{"formula": "glassy Sb–Te (47 at.% Sb and 53 at.% Te)", "xc": "r2SCAN+rVV10", "remark": "a learned potential made the glass", "vibrational contribution to the entropy at 300 K [k_B per atom]": 6.10, "vibrational zero-point energy [meV per atom]": 16.8}
{"formula": "glassy SiB2N3H4 (1.727 g/cm3)", "xc": "r2SCAN+rVV10", "remark": "a learned potential made the glass", "vibrational contribution to the entropy at 300 K [k_B per atom]": 1.013, "vibrational zero-point energy [meV per atom]": 187}